1. Al₀.₆In₀.₄O₁.₂₉N₀.₁₄ gate dielectric on 4H-SiC: r2SCAN with hybrid band edges (remark: a learned potential made the glass) barrier height for holes going from 4H-SiC to Al₀.₆In₀.₄O₁.₂₉N₀.₁₄ 1.777 eV
2. Cl₄LuNa (Pbcn), absolute temperature 300 K: r2SCAN+rVV10 a-axis κ_ph within one 100 nm crystallite 0.62 W m⁻¹ K⁻¹, κ_L along b in a single 100 nm grain 0.49 W m⁻¹ K⁻¹, lattice thermal conductivity κ_L of an individual 100 nm crystallite along the c axis 0.81 W m⁻¹ K⁻¹
3. Co₃Rh₂ (C2/m): r²SCAN formation energy from the elements 0.02 eV per atom
4. MgS₂Zn (Pmc2₁), magnesium-site iron (Fe_Mg): r2SCAN with HSE06 band edges full width at half maximum of the emission band at room temperature for electron capture at charge +1 0.34 eV
5. Hf₇O₁₅Sr (P1̄): r²SCAN density of states effective mass for electrons 13 m_e, electron effective density of states (Nc) at room temperature 1.2e+21 cm^-3, CB1–CB2 separation 0.01 eV, hole effective mass m_p* 2.4 m_e, density-of-states mass m_d* for holes 3.3 m_e, effective density of states in the valence band at room temperature 1.5e+20 cm^-3
6. CdPbSe₄Sn₂ (C2/m), +3% isotropic strain within the (010) plane: GGA-PBEsol lowest ω_opt(Γ) (< 0 if imaginary) -39.56 1/cm
7. Ni2IrTe6 (C2/m): r2SCAN+rVV10 DOS at the Fermi level 0.32 per eV per atom
8. amorphous C71H15Si14 at 2.812 g/cm³: r2SCAN+rVV10 (remark: a learned potential made the glass; the glass is under strong stress) pressure P 13.5 GPa
9. HfIr₂Y (P4/mmm): revTPSS (remark: doubtful: it includes the strain energy of another functional's geometry) formation energy from the elements -0.84 eV per atom
10. Cu₄Ge₃La₂Sn (P4̄m2): r²SCAN mean Bader charge on lanthanum atoms 1.54 e, mean Bader charge on copper atoms -0.30 e, mean Bader charge on tin atoms -0.09 e, mean Bader charge on germanium atoms -0.60 e
11. NiScZn₅ (P4/mmm): r²SCAN mean Bader charge on scandium atoms 1.49 e, mean Bader charge on nickel atoms -0.59 e, mean Bader charge on zinc atoms -0.18 e
12. MoSe₄W (Cmm2): HSE06 + SOC intrinsic carrier conc. (T = 900 K) 2.1e+16 cm^-3
13. FeRuZr₂ (Fm3̄m): r²SCAN bulk modulus B_0 161 GPa
14. Co₄GaMn₃(110) (I4/mmm): r²SCAN surface energy γ 2.08 J/m²
15. BK₃Se₃ (C2/c): r2SCAN+rVV10 E_hull 12 meV atom⁻¹, crystal binding energy relative to isolated atoms 3.52 eV per atom, ρ 2.91 g/cm3
16. BiNa₃Pu₂Te₆ (C2/m): r2SCAN+rVV10 E_hull 4 meV atom⁻¹, crystal binding energy relative to isolated atoms 3.48 eV per atom, ρ 6.53 g/cm3, DFT+SOC formation energy -1.078 eV per atom
17. T2-phase sodium metaniobate: r²SCAN B/G ratio 1.31, longitudinal sound velocity 8.05 km s⁻¹, shear sound velocity 4.96 km s⁻¹, average sound velocity 5.47 km s⁻¹, Debye temperature 713 K, minimal lattice thermal conductivity (k_min) 1.9 W m⁻¹ K⁻¹
18. beryllium monoxide (P6₃/m): r²SCAN rms atomic displacement of beryllium per Cartesian direction at 0 K 0.057 Å, rms atomic displacement of oxygen per Cartesian direction at 0 K 0.049 Å
19. Sn4S5Te3 (P3m1): r2SCAN+rVV10 (remark: doubtful: it includes the strain energy of another functional's geometry) formation energy from the elements -0.36 eV per atom
20. BLaS₃ (P2₁/m): r²SCAN G 16.4 GPa, Young's modulus 44.0 GPa, Poisson's ratio σ 0.34, ρ 3.71 g/cm3, hydrostatic bulk modulus 41.8 GPa, universal anisotropy factor A_U 5.6
21. Tutton salt Rb₂Co(SeO₄)₂·6H₂O: r2SCAN+U C11 36.0 GPa, C12 19.8 GPa, C13 22.4 GPa, C22 42.2 GPa, C23 15.6 GPa, C33 42.5 GPa
22. CaMgAu2Ga2 (P-3m1): r²SCAN theoretical bandgap energy 0.00 eV
23. AlBa₄Bi₄ (P4₂/nmc): r2SCAN+rVV10 mean Bader charge on barium atoms 1.28 e, mean Bader charge on aluminum atoms 1.20 e, mean Bader charge on bismuth atoms -1.58 e
24. AsCo₂Ge (P2₁/c): r²SCAN V/N 12.9 A^3/atom